Simulation summary

- SrRu2Si (space group I4/mmm): DFT (r2SCAN) cell volume 315.2 Å³, number of formula units Z 4, volume per atom 19.70 Å³
- PtHfSe4 (space group C2/m): rev-vdW-DF2 cell volume (12 atoms) 282.3 Å³, volume per atom 23.52 Å³
- MgB2O4 (space group I-4): DFT (r2SCAN) cell volume (Z = 2) 115.6 Å³, volume per atom 8.260 Å³
- Hf4ZrAg5 (space group P4/mmm): hybrid DFT (HSE06) cell volume (10 atoms) 196.2 Å³
- InBrCl2 (space group P42/mnm): r2SCAN+rVV10 cell volume 421.3 Å³, number of atoms in the cell 16
- orthorhombic ScPrO3: RPBE cell volume (20 atoms) 274.8 Å³
- In2AgTe3I (space group P1): r2SCAN+rVV10 cell volume 248.3 Å³, number of atoms in the cell 7
- Rb3TaSeTe3 (space group R3m): DFT (r2SCAN) cell volume (hexagonal axes, 24 atoms) 1013 Å³
- LaIr2 (space group Fd-3m): DFT (r2SCAN) cell volume 456.8 Å³, number of formula units Z 8
- orthorhombic Ta2Bi2CaO9: r2SCAN+rVV10 cell volume (Z = 4) 733.6 Å³
- ferroelectric TaLiO3 (space group R3c): DFT (PBEsol) cell volume (hexagonal axes, Z = 6) 316.4 Å³
- Cu4Nb (space group I4/m): DFT (PBEsol) cell volume (10 atoms) 126.5 Å³
- TaNi3Cu3Ga (space group Pmmm): PET-OMat-S (machine-learned potential) cell volume (8 atoms) 100.0 Å³
- scheelite-type NaIO4 (space group I41/a): revPBE+D3 cell volume 347.3 Å³, number of atoms in the cell 24
- Bi2Sr2O2S3 (space group C2/m): r2SCAN+rVV10 cell volume (Z = 2) 404.1 Å³, volume per atom 22.45 Å³
- Pb3MgS3Se (space group R3m): r2SCAN+rVV10+SOC cell volume (hexagonal axes, 24 atoms) 589.5 Å³